- Zr6Si2Al [P-62m]: PBEsol single-crystal elastic constant C44 68.04 GPa, Hill-averaged Poisson ratio 0.308, polycrystalline longitudinal sound velocity 5.705 km/s, transverse elastic wave velocity in the polycrystal 3.004 km/s, Debye temperature (elastic) 370.2 K
- Ag1 Cu1 In4 [P4/mmm]: SevenNet-l3i5 (machine-learned potential) single-crystal elastic constant C44 9.01 GPa, Hill-averaged Poisson ratio 0.410, polycrystalline longitudinal sound velocity 2.889 km/s, transverse elastic wave velocity in the polycrystal 1.126 km/s, Debye temperature (elastic) 132.1 K
- Zn3SeTe2 [P3m1]: PET-OMat-S (machine-learned potential) single-crystal elastic constant C44 19.08 GPa, Hill-averaged Poisson ratio 0.289, polycrystalline longitudinal sound velocity 3.729 km/s, transverse elastic wave velocity in the polycrystal 2.032 km/s, Debye temperature (elastic) 223.3 K
- Al1 O6 Sc1 Ti2 [R3]: SevenNet-l3i5 (machine-learned potential) single-crystal elastic constant C44 67.50 GPa, Hill-averaged Poisson ratio 0.342, polycrystalline longitudinal sound velocity 8.340 km/s, transverse elastic wave velocity in the polycrystal 4.086 km/s, Debye temperature (elastic) 624.0 K
- Al1 C2 K1 O6 [R-3]: PET-OMat-S (machine-learned potential) single-crystal elastic constant C44 21.57 GPa, Hill-averaged Poisson ratio 0.245, polycrystalline longitudinal sound velocity 6.531 km/s, transverse elastic wave velocity in the polycrystal 3.796 km/s, Debye temperature (elastic) 549.6 K
- AlSi4Mo5 [P4/mmm]: PET-OMAD-S (machine-learned potential) single-crystal elastic constant C44 74.03 GPa, Hill-averaged Poisson ratio 0.435
- Sc2Co9Ga [P4/mmm]: MACE-MPA-0 (machine-learned potential) single-crystal elastic constant C44 73.84 GPa, Hill-averaged Poisson ratio 0.391, polycrystalline longitudinal sound velocity 5.105 km/s, transverse elastic wave velocity in the polycrystal 2.163 km/s, Debye temperature (elastic) 314.0 K
- Cd1 Pb3 S2 Se2 [R3m]: PET-OMAD-S (machine-learned potential) single-crystal elastic constant C44 31.08 GPa, Hill-averaged Poisson ratio 0.335, polycrystalline longitudinal sound velocity 3.254 km/s, transverse elastic wave velocity in the polycrystal 1.620 km/s, Debye temperature (elastic) 184.1 K